Calculated properties

harmonic phonons (r2SCAN+U, with PBEsol+U's Born charges) predicts that TiNi4GeO8 (space group F-43m) has a vibrational entropy at 298 K by r2SCAN+U of 237 J/(mol K), a harmonic heat capacity at 298 K by r2SCAN+U of 262 J/(mol K), a lowest phonon among the waves that double the cell (negative if imaginary) by r2SCAN+U of 115 cm⁻¹, a ratio of the lowest phonon gap's upper edge to its lower (1 if there is no gap) by r2SCAN+U of 1.27, a highest phonon at Γ without the LO shift by r2SCAN+U of 772 cm⁻¹ and a most imaginary phonon (negative, or 0 if there is none) by r2SCAN+U of 0 cm⁻¹.
r2SCAN predicts that AlSr3O (space group Pm-3m) has a lowest optical phonon at the zone centre (negative if imaginary) of 83.36 cm⁻¹, a mean linear thermal expansion coefficient at 300 K of 15.63 10⁻⁶/K, a mean Grüneisen parameter at 300 K of 1.401, a heat capacity at constant pressure at 300 K of 123.50 J/(mol K) and an entropy at 298.15 K of 190.40 J/(mol K).
r2SCAN+U predicts that MoSnGaO6 (space group P4_2nm) has an isochoric heat capacity (50 K) of 16.2 J/(mol K), an isochoric heat capacity (100 K) of 57.6 J/(mol K), an isochoric heat capacity (200 K) of 126.0 J/(mol K), an isochoric heat capacity (298 K) of 164.7 J/(mol K), an isochoric heat capacity (600 K) of 206.1 J/(mol K) and an isochoric heat capacity (1000 K) of 217.8 J/(mol K).
r2SCAN gives Mo0.55Ni0.34Co0.11 amorphous alloy (remark: a learned potential made the glass; some cells are partly ordered) a vibrational entropy at 300 K of 3.88 k_B per atom and a zero-point energy of 32.9 meV/atom.
r2SCAN predicts that Al2Ni4Zr (space group P2_1/m) has an energy above hull of 91 meV/atom, a cohesive energy of 5.01 eV/atom, a states at Fermi level of 0.51 per eV per atom, an unenhanced Sommerfeld coefficient of 8.47 mJ/(mol K²) and a density of 6.86 g/cm³.
r2SCAN+rVV10 predicts that ZrMo2O8 (space group C2/m) has a vibrational entropy (50 K) of 22 J/(mol K), a vibrational entropy (100 K) of 68 J/(mol K), a vibrational entropy (200 K) of 161 J/(mol K), a vibrational entropy (298 K) of 234 J/(mol K), a vibrational entropy (600 K) of 394 J/(mol K) and a vibrational entropy (1000 K) of 526 J/(mol K). As measured, ZrMo2O8 (cubic, Pa-3) has a standard entropy of 254.3 J/(mol K) (298.15 K, small chemical and phase impurities present).
PBEsol+DMFT predicts that ZnCoRhTa (space group F-43m) (+1.2% biaxial strain in the (110) plane) has an electronic heat capacity coefficient γ of 13.392 mJ/(mol K²).
r2SCAN+U predicts that Ti6O7 (space group P-1) has an energy above hull of 48 meV/atom, a states at Fermi level of 0.21 per eV per atom, an unenhanced Sommerfeld coefficient of 6.4 mJ/(mol K²) and a density of 4.65 g/cm³.
r2SCAN predicts that InY6Si2 (space group Immm) has an energy above hull of 9 meV/atom, a cohesive energy of 4.67 eV/atom, a states at Fermi level of 0.61 per eV per atom, an unenhanced Sommerfeld coefficient of 12.96 mJ/(mol K²) and a density of 4.88 g/cm³.
PBEsol+DMFT predicts that NiVBaP2 (space group I-4m2) has an electronic heat capacity coefficient γ of 28.305 mJ/(mol K²).
r2SCAN predicts that In3ScY12 (space group P4/mmm) has an energy above hull of 54 meV/atom, a cohesive energy of 4.02 eV/atom, a states at Fermi level of 0.83 per eV per atom, an unenhanced Sommerfeld coefficient of 31.4 mJ/(mol K²) and a density of 5.10 g/cm³.
r2SCAN predicts that RbGe3TaO9 (space group P-6c2) has an isochoric heat capacity (50 K) of 62 J/(mol K), an isochoric heat capacity (100 K) of 125 J/(mol K), an isochoric heat capacity (200 K) of 209 J/(mol K), an isochoric heat capacity (298 K) of 256 J/(mol K), an isochoric heat capacity (600 K) of 316 J/(mol K) and an isochoric heat capacity (1000 K) of 336 J/(mol K).
PBEsol+DMFT predicts that NiAg4 (space group C2/m) has an electronic heat capacity coefficient γ of 11.880 mJ/(mol K²).
PBEsol+DMFT gives ZrVN2 (space group Pmma) (on the lattice of ZrTiN2) an electronic heat capacity coefficient γ of 16.972 mJ/(mol K²).
r2SCAN predicts that In3Pt2Sc2Y (space group Amm2) has an energy above hull of 29 meV/atom, a cohesive energy of 4.80 eV/atom, a states at Fermi level of 0.56 per eV per atom, an unenhanced Sommerfeld coefficient of 10.48 mJ/(mol K²), a density of 8.91 g/cm³ and a formation energy with spin-orbit coupling of -0.947 eV/atom.
r2SCAN predicts that Ga10AuLa2 (space group I4/mmm) has an energy above hull of 0.0 meV/atom, a cohesive energy of 3.56 eV/atom, a states at Fermi level of 0.25 per eV per atom, an unenhanced Sommerfeld coefficient of 7.7 mJ/(mol K²), a density of 7.49 g/cm³ and a formation energy with spin-orbit coupling of -0.518 eV/atom.
r2SCAN+rVV10 gives PtGeSeS2 (space group C2/m) a vibrational entropy (50 K) of 19.5 J/(mol K), a vibrational entropy (100 K) of 52.5 J/(mol K), a vibrational entropy (200 K) of 111.0 J/(mol K), a vibrational entropy (298 K) of 153.5 J/(mol K), a vibrational entropy (600 K) of 235.5 J/(mol K) and a vibrational entropy (1000 K) of 298.5 J/(mol K).
r2SCAN gives Sc4RhPd2Zn (space group R-3m) an energy above hull of 13 meV/atom, a cohesive energy of 4.72 eV/atom, a states at Fermi level of 0.56 per eV per atom, an unenhanced Sommerfeld coefficient of 10.64 mJ/(mol K²) and a density of 6.58 g/cm³.
r2SCAN gives Sn2Ir2Ca2B (space group C2/m) an energy above hull of 38 meV/atom, a cohesive energy of 5.11 eV/atom, a states at Fermi level of 0.31 per eV per atom, an unenhanced Sommerfeld coefficient of 5.11 mJ/(mol K²), a density of 7.90 g/cm³ and a formation energy with spin-orbit coupling of -0.654 eV/atom.
r2SCAN gives La3NiGa (space group C2/m) an energy above hull of 28 meV/atom, a cohesive energy of 4.24 eV/atom, a states at Fermi level of 0.89 per eV per atom, an unenhanced Sommerfeld coefficient of 10.55 mJ/(mol K²) and a density of 6.90 g/cm³.
r2SCAN predicts that Ga5RuY (space group P4/mmm) has an energy above hull of 41 meV/atom, a cohesive energy of 4.03 eV/atom, a states at Fermi level of 0.31 per eV per atom, an unenhanced Sommerfeld coefficient of 5.11 mJ/(mol K²) and a density of 7.09 g/cm³.
PBEsol+DMFT gives BaVCoP2 (space group I-4m2) (at 3 GPa) an electronic heat capacity coefficient γ of 22.200 mJ/(mol K²).
r2SCAN gives InZnMn4C2 (space group P-6m2) an energy above hull of 39 meV/atom, a cohesive energy of 4.06 eV/atom, a states at Fermi level of 0.28 per eV per atom, an unenhanced Sommerfeld coefficient of 5.20 mJ/(mol K²) and a density of 7.21 g/cm³.
r2SCAN predicts that CuCoSc6 (space group I4/mmm) has an energy above hull of 59 meV/atom, a cohesive energy of 4.19 eV/atom, a states at Fermi level of 0.88 per eV per atom, an unenhanced Sommerfeld coefficient of 16.64 mJ/(mol K²) and a density of 3.89 g/cm³.